Calculated properties

Within MS2, Pd2In3 (P-3m1) is found to have a unit cell volume of 97.95 Å³ and a number of atoms in the cell of 5.
Within DFT (PBE), antifluorite lithium telluride is found to have a volume of the unit cell of 277.4 Å³ and a number of atoms in the cell of 12.
Os2O2BrCl3 (C2) was studied in DFT-LDA, where its volume of the unit cell equals 278.2 Å³ and its number of formula units Z equals 2.
Within MACE-MPA-0 (machine-learned potential), Y<sub>2</sub>ScNi<sub>9</sub> (No. 166) is found to have a unit cell volume (hexagonal axes) of 510.8 Å³, a number of formula units Z of 3 and a volume per atom of 14.19 Å³.
Within r2SCAN meta-GGA, Ca4Ni3Ga (Pmm2) is found to have a conventional cell volume of 184.2 Å³ and a number of formula units Z of 1.
Within PET-OMat-S (machine-learned potential), eta′-Cu<sub>6</sub>Sn<sub>5</sub> is found to have a unit cell volume (Z = 4) of 805.4 Å³ and a volume per atom of 18.30 Å³.
Within HSE06 hybrid DFT, MoIr<sub>6</sub>Ga (No. 123) is found to have a cell volume V of 112.9 Å³, a number of atoms in the cell of 8 and a volume per atom of 14.11 Å³.
Within r2SCAN meta-GGA, Pb2Ge(SeO3)4 (P21/c) is found to have a cell volume V of 558.2 Å³, a number of formula units Z of 2 and a volume per atom of 14.69 Å³.
Ge<sub>3</sub>TeSe<sub>2</sub> (No. 156) was studied in HSE06+D3, where its unit cell volume (Z = 1) equals 146.9 Å³.
Rb4PbP2 (R-3m) was studied in DFT-LDA, where its conventional cell volume (hexagonal axes) equals 824.5 Å³, its number of atoms in the cell equals 21 and its volume per atom equals 39.26 Å³.
BaSrZrPbO<sub>6</sub> (No. 47) was studied in DFT-LDA, where its conventional cell volume (10 atoms) equals 145.1 Å³.
UReB4 (R-3m) was studied in r2SCAN meta-GGA, where its unit cell volume (hexagonal axes, Z = 6) equals 356.4 Å³.
Within r2SCAN+rVV10, SmYN2 (R-3m) is found to have a volume of the conventional unit cell (hexagonal axes, 12 atoms) of 184.3 Å³.
Within DFT (PBEsol), Pt<sub>3</sub>In (No. 65) is found to have a volume of the conventional unit cell of 128.2 Å³ and a number of atoms in the cell of 8.
Within r2SCAN+rVV10, AgNbSiS<sub>4</sub> (No. 14) is found to have a unit cell volume of 1276 Å³ and a number of formula units Z of 8.
KP<sub>2</sub>TeO<sub>8</sub> (No. 147) was studied in r2SCAN meta-GGA, where its unit cell volume (Z = 1) equals 174.5 Å³.
Within r2SCAN+rVV10, C<sub>11</sub>H<sub>14</sub>Ag<sub>2</sub>I<sub>3</sub>NS<sub>2</sub> (No. 2) is found to have a unit-cell volume (66 atoms) of 891.7 Å³.
Within DFT-LDA, MgZrRhIn (No. 216) is found to have a volume of the conventional unit cell of 275.7 Å³ and a number of formula units Z of 4.
Within r2SCAN+D3(BJ), oxygen (No. 63) (remark: doubtful) is found to have a cell volume of 92.55 Å³ and a number of atoms in the cell of 8.
Hg<sub>2</sub>AlPSe<sub>2</sub> (No. 36) was studied in HSE06 hybrid DFT, where its volume of the conventional unit cell equals 621.1 Å³, its number of atoms in the cell equals 24 and its volume per atom equals 25.88 Å³.
Within PBE0, potassium niobate (No. 221) is found to have a unit cell volume (Z = 1) of 63.05 Å³ and a volume per atom of 12.61 Å³.
Within DFT (PBEsol), Ba<sub>2</sub>Al<sub>3</sub>InO<sub>8</sub> (No. 143) is found to have a unit cell volume of 219.9 Å³, a number of formula units Z of 1 and a volume per atom of 15.71 Å³.
Within DFT-LDA, Ba<sub>3</sub>V<sub>4</sub>O<sub>13</sub> (No. 15) is found to have a unit cell volume of 1261 Å³, a number of formula units Z of 4 and a volume per atom of 15.76 Å³.
Within DFT (PBEsol), KLiGeF<sub>6</sub> (No. 149) is found to have a volume of the unit cell (Z = 1) of 130.7 Å³.